Computed values

Crystal  Space group  Method  Remark  Result
ZrMnZn4  F-43m  PBEsol  -  volume of the unit cell (24 atoms) 343.4 Å³
B1 Cr1  No. 63  rev-vdW-DF2  -  volume of the conventional unit cell (Z = 4) 66.23 Å³; volume per atom 8.279 Å³
Zn2SnGeO6  R3  MACE-MPA-0 (machine-learned potential)  -  unit cell volume (hexagonal axes, 30 atoms) 333.9 Å³
Li8 O8 Si1 Sn1  No. 38  HSE06  -  conventional cell volume 349.4 Å³; number of formula units Z 2
Cd3 Mg1 Se4 Te2 Zn2  No. 8  MACE-MPA-0 (machine-learned potential)  -  unit cell volume (24 atoms) 709.0 Å³
Cr1 Ge4 Ni1 Y2  No. 38  HISS  not the ground state; doubtful: it relaxed to a cell whose proportions differ from the given one's by over 8%  volume of the unit cell 297.7 Å³; number of formula units Z 2
Ba1 F6 K4  No. 167  r2SCAN  -  unit-cell volume (hexagonal axes) 1372 Å³; number of formula units Z 6
sphalerite-type CdTe  -  PBEsol  -  unit cell volume 273.3 Å³; number of formula units Z 4
Pb6ZnSTe6  R3m  PBEsol  -  unit cell volume (hexagonal axes, 42 atoms) 1284 Å³
B2 Co1 Pt1  No. 12  HSEsol+SOC  -  volume of the conventional unit cell 143.2 Å³; number of atoms in the cell 16; volume per atom 8.948 Å³
Co1 Ge2 Ti2  No. 127  PET-OMat-S (machine-learned potential)  -  cell volume V (Z = 2) 149.2 Å³
AgPbIrH6  P3m1  PET-OMat-S (machine-learned potential)  -  unit-cell volume 105.4 Å³; number of atoms in the cell 9
Cr3 Cu2 Nb1 S8  No. 166  PBEsol  -  cell volume V (hexagonal axes, Z = 3) 695.1 Å³
Hg2Zn3Te5  I-4m2  SevenNet-l3i5 (machine-learned potential)  -  cell volume V (20 atoms) 646.2 Å³
Pd7 Ti3  No. 123  r2SCAN  -  conventional cell volume 151.8 Å³; number of formula units Z 1
Ca2SnO2  P4/nmm  r²SCAN+rVV10  -  cell volume (10 atoms) 169.0 Å³; volume per atom 16.90 Å³